DFT results

ZnIn2SnN4 (I-4), strained +6.75% in shear between [100] and [001] by r2SCAN -> nearest-neighbor distance averaged over all atoms 2.078 Å, minimum distance from Zn to its nearest neighbors 2.035 Å, distance from zinc to the furthest atom in its first coordination sphere 2.086 Å
Li2B (R-3m), at the lattice parameters of Mg2B by r2SCAN -> nearest-neighbor distance averaged over all atoms 2.401 Å, average first-shell bond length around the Li site 2.896 Å
Ba2RhVO6 (Fm-3m), on the lattice of Ba2RhNbO6 by r2SCAN -> nearest-neighbor distance averaged over all atoms 2.139 Å, mean V-site bond distance (CN = 6) 1.935 Å
Zr2S3 (C2/m), under uniaxial strain of -2.25% in the [100] direction, other dimensions fixed by r2SCAN -> nearest-neighbor distance averaged over all atoms 2.527 Å, minimum distance from Zr to its nearest neighbors 2.522 Å, distance from zirconium to the furthest atom in its first coordination sphere 2.628 Å
Nb3HfO8 (Pmmm), +2% uniaxial strain along [100], other dimensions held by r2SCAN -> nearest-neighbor distance averaged over all atoms 2.044 Å, minimum distance from Hf to its nearest neighbors 2.067 Å, distance from hafnium to the furthest atom in its first coordination sphere 2.082 Å
LaCaAuAg (F-43m), at the lattice parameters of SrCaAuAg by r2SCAN -> nearest-neighbor distance averaged over all atoms 3.247 Å, mean La-site bond distance (CN = 8) 3.247 Å
Sr2Bi3 (Immm), on the lattice of Ba2Bi3 by PBEsol -> nearest-neighbor distance averaged over all atoms 3.393 Å, mean Sr-site bond distance (CN = 8) 3.646 Å
Fe6Ge2P(10-10) surface (P-62m), 5.5 Å slab by r2SCAN -> nearest-neighbor distance averaged over all atoms 2.348 Å, distance between the top and bottom atomic planes of the slab 4.135 Å, smallest interatomic separation 2.203 Å
Ti4ZnCoN2 (Amm2), under biaxial strain of +2.4% in the (010) plane, other dimensions fixed by PBEsol -> nearest-neighbor distance averaged over all atoms 2.167 Å, minimum distance from Ti to its nearest neighbors 2.027 Å, distance from titanium to the furthest atom in its first coordination sphere 2.135 Å
Pd6Au5In(0 0 1) surface (Immm), 6.2 Å slab by r2SCAN -> nearest-neighbor distance averaged over all atoms 2.746 Å, distance between the top and bottom atomic planes of the slab 4.386 Å, smallest interatomic separation 2.710 Å
Ru2NiAl3 (P-3m1), under biaxial strain of +4.5% in the (0001) plane, other dimensions fixed by r2SCAN -> nearest-neighbor distance averaged over all atoms 2.534 Å, minimum distance from Ni to its nearest neighbors 2.540 Å, distance from nickel to the furthest atom in its first coordination sphere 2.661 Å
PdNi4Cu4(0 0 1) surface (I4/mmm), 5.3 Å slab by r2SCAN -> nearest-neighbor distance averaged over all atoms 2.444 Å, distance between the top and bottom atomic planes of the slab 3.865 Å, smallest interatomic separation 2.371 Å
MnFeSn4(1 0 0) surface (I422), 6.5 Å slab by PBEsol -> nearest-neighbor distance averaged over all atoms 2.582 Å, distance between the top and bottom atomic planes of the slab 5.338 Å, smallest interatomic separation 2.546 Å
disodium disulfide (R3m), at the lattice parameters of NaSe by HSE06 -> nearest-neighbor distance averaged over all atoms 2.546 Å, average first-shell bond length around the S site 2.142 Å
Zr2Nb2Cr6CoNi (P2/m), on the lattice of Ta2Nb2Cr6CoNi by r2SCAN -> nearest-neighbor distance averaged over all atoms 2.497 Å, mean Zr-site bond distance (CN = 16) 2.887 Å
Sb4S3 (R-3m), under biaxial strain of -1.5% in the (0001) plane, other dimensions fixed by r2SCAN+D3(BJ) -> nearest-neighbor distance averaged over all atoms 2.741 Å, minimum distance from S to its nearest neighbors 2.660 Å, distance from sulfur to the furthest atom in its first coordination sphere 2.891 Å
wurtzite MgSe (P63mc), -4.5% biaxial strain in the (10-10) plane, other dimensions held by HSE06 -> nearest-neighbor distance averaged over all atoms 2.499 Å, minimum distance from Mg to its nearest neighbors 2.499 Å, distance from magnesium to the furthest atom in its first coordination sphere 2.509 Å
BaFe2Si2(1 0 1) surface (I4/mmm), 11.4 Å slab by r2SCAN -> nearest-neighbor distance averaged over all atoms 2.449 Å, distance between the top and bottom atomic planes of the slab 10.11 Å, smallest interatomic separation 2.216 Å
HfPdAgAl(1 1 0) surface (F-43m), 6.8 Å slab by r2SCAN -> nearest-neighbor distance averaged over all atoms 2.650 Å, distance between the top and bottom atomic planes of the slab 5.345 Å, smallest interatomic separation 2.578 Å
Al2V2O7(0 0 1) surface (C2/c), 9.7 Å slab by r2SCAN -> nearest-neighbor distance averaged over all atoms 1.783 Å, distance between the top and bottom atomic planes of the slab 8.252 Å, smallest interatomic separation 1.732 Å
Mo4VRu (P4/mmm), at the lattice parameters of Nb4VRu by r2SCAN -> nearest-neighbor distance averaged over all atoms 2.754 Å, mean Mo-site bond distance (CN = 14) 2.957 Å
LaAgO (P4/nmm), (100) surface, 6.0 Å film by r2SCAN -> nearest-neighbor distance averaged over all atoms 2.455 Å, distance between the top and bottom atomic planes of the slab 4.046 Å, smallest interatomic separation 2.260 Å
RuRhAl (Cmcm), at the lattice parameters of RuCoAl by PBEsol -> nearest-neighbor distance averaged over all atoms 2.468 Å, mean Rh-site bond distance (CN = 14) 2.699 Å
In3GaSe3S (R3m), +3.6% shear strain between [11-20] and [0001] by r2SCAN+D3(BJ) -> nearest-neighbor distance averaged over all atoms 2.567 Å, minimum distance from Se to its nearest neighbors 2.510 Å, distance from selenium to the furthest atom in its first coordination sphere 2.621 Å
Ti4LiCu (Cmmm), at the lattice parameters of Zr4LiCu by r2SCAN -> nearest-neighbor distance averaged over all atoms 2.930 Å, average first-shell bond length around the Ti site 3.078 Å
LuCuZnAs2(11-20) surface (P3m1), 8.1 Å slab by r2SCAN -> nearest-neighbor distance averaged over all atoms 2.498 Å, distance between the top and bottom atomic planes of the slab 6.516 Å, smallest interatomic separation 2.389 Å
Nb5MoCo4 (P4/mmm), under biaxial strain of -1.5% in the (001) plane, other dimensions fixed by r2SCAN -> nearest-neighbor distance averaged over all atoms 2.631 Å, minimum distance from Nb to its nearest neighbors 2.598 Å, distance from niobium to the furthest atom in its first coordination sphere 3.148 Å
Cr5Al(1 0 1) surface (P4/mmm), 8.2 Å slab by r2SCAN (remark: doubtful) -> nearest-neighbor distance averaged over all atoms 2.565 Å, distance between the top and bottom atomic planes of the slab 7.798 Å, smallest interatomic separation 2.512 Å
Ta3Ni2(1 1 0) surface (I4/mmm), 4.5 Å slab by r2SCAN -> nearest-neighbor distance averaged over all atoms 2.473 Å, distance between the top and bottom atomic planes of the slab 2.195 Å, smallest interatomic separation 2.400 Å
Ga6P5Sb (P3m1), on the lattice of In6P5Sb by r2SCAN -> nearest-neighbor distance averaged over all atoms 2.563 Å, mean Ga-site bond distance (CN = 4) 2.607 Å
HfZr2S6 (P-31m), at the lattice parameters of HfTi2S6 by r2SCAN+D3(BJ) -> nearest-neighbor distance averaged over all atoms 2.502 Å, mean Zr-site bond distance (CN = 6) 2.520 Å
Sn2TiSiO6 (R3), at the lattice parameters of Sn2HfSiO6 by r2SCAN+rVV10 -> nearest-neighbor distance averaged over all atoms 1.896 Å, mean Ti-site bond distance (CN = 6) 1.973 Å